First-principles data

C14H14CdCl2N2O (#2)
functional: r²SCAN+SOC
valence spin splitting: 0.00 meV
valence spin splitting coefficient α: 0.00 eV Å
conduction spin splitting: 0.00 meV
conduction spin splitting coefficient α: 0.00 eV Å

Ba2BiScO6 (Fm-3m)
functional: r²SCAN+SOC
valence spin splitting: 0.00 meV
valence spin splitting coefficient α: 0.00 eV Å
conduction spin splitting: 0.00 meV
conduction spin splitting coefficient α: 0.00 eV Å

ZnSnF4 (#15)
functional: r²SCAN+SOC
valence spin splitting: 0.00 meV
valence spin splitting coefficient α: 0.00 eV Å
conduction spin splitting: 0.00 meV
conduction spin splitting coefficient α: 0.00 eV Å

C16H6O8Pb2 (#12)
functional: r²SCAN+SOC
valence spin splitting: 0.00 meV
valence spin splitting coefficient α: 0.00 eV Å
conduction spin splitting: 0.00 meV
conduction spin splitting coefficient α: 0.00 eV Å

K2Mg3SiAs4 (#21)
functional: r²SCAN+SOC
valence spin splitting: 25 meV
conduction spin splitting: 3 meV

RbBeGaBr4 (#11)
functional: r²SCAN+SOC
valence spin splitting: 0.00 meV
valence spin splitting coefficient α: 0.00 eV Å
conduction spin splitting: 0.00 meV
conduction spin splitting coefficient α: 0.00 eV Å

CsPbSbBr6 (#149)
functional: r²SCAN+SOC
valence spin splitting: 45 meV
conduction spin splitting: 0.00 meV

Cs2Rb2P2O7 (#12)
functional: r²SCAN+SOC
valence spin splitting: 0.00 meV
valence spin splitting coefficient α: 0.00 eV Å
conduction spin splitting: 0.00 meV
conduction spin splitting coefficient α: 0.00 eV Å

C6H4BCl3N2Se (#12)
functional: r²SCAN+SOC
valence spin splitting: 0.00 meV
valence spin splitting coefficient α: 0.00 eV Å
conduction spin splitting: 0.00 meV
conduction spin splitting coefficient α: 0.00 eV Å

ilmenite ZnSnO3
functional: r²SCAN+SOC
valence spin splitting: 0.00 meV
valence spin splitting coefficient α: 0.00 eV Å
conduction spin splitting: 0.00 meV
conduction spin splitting coefficient α: 0.00 eV Å

FrLuO2 (#194)
functional: r²SCAN+SOC
valence spin splitting: 0.00 meV
valence spin splitting coefficient α: 0.00 eV Å
conduction spin splitting: 0.00 meV
conduction spin splitting coefficient α: 0.00 eV Å

CaMg2SnCl8 (#10)
functional: r²SCAN+SOC
valence spin splitting: 0.00 meV
valence spin splitting coefficient α: 0.00 eV Å
conduction spin splitting: 0.00 meV
conduction spin splitting coefficient α: 0.00 eV Å